alpha-BaTiP2O8 by r²SCAN (remark: without LO-TO splitting) -> highest optical phonon frequency at Γ 1182 cm^-1